Calculated properties

crystal, space group, case, functional, remark, result
Sr₂Zn(SeO₃)₃, "P-1, no. 2", -, DFT (r2SCAN), -, shear modulus 22.5 GPa; Young's modulus 58.2 GPa; Poisson ratio 0.29; density 4.55 g/cm³; hydrostatic bulk modulus 46.2 GPa; universal anisotropy index 0.48
Ni₂IrZn, "Pmm2, no. 25", -, DFT (r2SCAN), -, bulk modulus 231 GPa
Rb2TeO2F4, I4/m, -, G0W0+BSE, -, binding energy of the lowest direct exciton 3.258 eV; energy of the lowest bright exciton 4.817 eV; onset of strong absorption (10 per μm) 4.738 eV; reflectance at 589 nm 3.661 %; refractive index at 589 nm 1.473
Sc5MgNi4, P4/mmm, -, DFT (r2SCAN), -, resistivity times mean free path along worst axis 11.8 ×10⁻¹⁶ Ω m²
Y₄N₂S₃, "Pnnm, no. 58", "F substitutional on S, 4g site at (0.3, 0.8, 0)", r2SCAN with HSE06 band edges, further charges may be stable, transition level below conduction band (+1/0) 0.05 eV
ZrPt, Cmcm, -, r2SCAN+rVV10, -, shear modulus 61 GPa; Young's modulus 165 GPa
Ti₅VC₆ (1 0 -1) surface, "C2/m, no. 12", -, DFT (r2SCAN), -, surface energy 1.64 J/m²
Zn₂Fe₃RhO₈, "R-3m, no. 166", calculated at 600 K, r2SCAN+U, -, lattice thermal conductivity 9.6 W/(m K); isotopically pure lattice thermal conductivity 9.7 W/(m K); lattice thermal conductivity in 100 nm grains 5.6 W/(m K); lattice thermal diffusivity 2.7 mm²/s; isochoric heat capacity 3.56 MJ/(m³ K); heat capacity weighted anharmonic linewidth percent of frequency 3.1